DFT results

Crystal, Symmetry, Case, Method, Result
monoclinic Cs3Rb2NpS6, C2/m, -, r²SCAN+rVV10, shortest Np–S distance 2.51 Å; shortest Rb–S distance 3.28 Å; shortest Cs–S distance 3.37 Å
monoclinic Sr2YUO6, P21/c, -, r²SCAN+U, average Bader charge of Sr 1.61 e; average Bader charge of Y 2.22 e; average Bader charge of U 2.77 e; average Bader charge of O -1.37 e
tetragonal Hf3NbPd2, P4/mmm, -, r2SCAN, Fermi-level density of states g(EF) in the presence of SOC 0.99 per eV per atom
monoclinic ordered Ge0.3125Si0.6875, Cm, H interstitial (H_i), HSE06, (−/+) charge transition level above the VBM 0.63 eV; (−/+) charge transition level below the CBM 0.42 eV